| Crystal | Symmetry | Case | Theory | Result |
|---|---|---|---|---|
| Ca3YCoHf5Ti6O28 | P1 | - | the Bethe-Salpeter equation (on r2SCAN's bands) | binding energy of the lowest singlet exciton by the Bethe-Salpeter equation 1.702 eV; separation of the lowest singlet from the first that isn't dark 93 meV; height of the lowest singlet exciton above the lowest triplet 649.6 meV |
| Bi3ScO6 | R-3 | - | the Bethe-Salpeter equation (on r2SCAN's bands) | binding energy of the lowest singlet exciton by the Bethe-Salpeter equation 0.366 eV; height of the lowest singlet exciton above the lowest triplet 104.2 meV; best-polarised oscillator strength of the first bright exciton 1.8 per nm³; total oscillator strength of the first bright exciton 1.23 per nm³; separation of the lowest singlet from the first that isn't dark 0.000 meV; height of the first bright exciton above the lowest singlet 0.000 meV |
| Al6(C3H8N6)F20·2H2O | P1 | gap: G0W0 | the Bethe-Salpeter equation (on r2SCAN's bands) | binding energy of the lowest singlet exciton by the Bethe-Salpeter equation 2.286 eV; height of the first bright exciton above the lowest singlet 1128 meV; separation of the lowest singlet from the first that isn't dark 0.000 meV; height of the lowest singlet exciton above the lowest triplet 1342.5 meV |
| (BF3)(SeOF2)(CF4)2 | P1 | gap: G0W0 | the Bethe-Salpeter equation (on r2SCAN's bands) | binding energy of the lowest singlet exciton by the Bethe-Salpeter equation 4.940 eV; height of the first bright exciton above the lowest singlet 2298 meV; separation of the lowest singlet from the first that isn't dark 0.000 meV; height of the lowest singlet exciton above the lowest triplet 811.4 meV |